Simulation summary

| formula | space group | functional | remark | logarithmic volume derivative of the magnetic moment | bulk modulus [GPa] | lab value |
|---|---|---|---|---|---|---|
| Mg₂MnGa₃ | Cmcm, #63 | r²SCAN | - | 1.20 | 62.4 | - |
| NdFeSi2 | Cmcm | r²SCAN | 4f moments left out | 1.46 | 104 | - |
| Ti3Mn8Al | P3m1 | r²SCAN | - | 2.08 | 73.6 | - |
| double perovskite Sr₂CeIrO₆ | - | r²SCAN | - | 0.26 | 151 | - |
| fluorite-type TiH₂ | - | r²SCAN | - | 4.15 | 148 | TiH2 (phase not stated): bulk modulus 142 GPa |
| Rh2VGa | P4/mmm | r²SCAN | - | 3.74 | 219 | - |
| TiMnFe₄ | F4̄3m, #216 | r²SCAN | - | 0.94 | 153 | - |
| Ba₃AgIn | Cmcm, #63 | r2SCAN+rVV10 | - | 3.38 | 17.1 | - |